Computed values

r²SCAN gives AlF₄Rb (I4/mcm) an electron effective mass m* of 0.52 m_e.

r²SCAN+rVV10 predicts that C₁₂H₁₇PS₃ (P2₁) has an electron effective mass m* of 4.00 m_e.

r²SCAN predicts that Cd₃HgTe₆Zn₂ (P3m1) has an electron effective mass m* of 0.07 m_e.

r²SCAN predicts that Bi₂CaF₈ (C2/m) has an electron effective mass m* of 1.40 m_e.

r²SCAN+rVV10 gives BiSbSe₂Te (P3m1) an electron effective mass m* of 0.19 m_e.

TM gives Ca₂Cl₃Cs₂FH₂ (Cmcm) an electron effective mass m* of 0.59 m_e.

r²SCAN+D3(BJ) gives CN₆O (Pnma) ((001) biaxial strain, ε_∥ = +2.25%, ε_⊥ = 0) (remark: doubtful: two programs disagree under rev-vdW-DF2) an electron effective mass m* of 3.34 m_e.

r²SCAN+rVV10 gives AsAuKRb (Ama2) an electron effective mass m* of 0.36 m_e.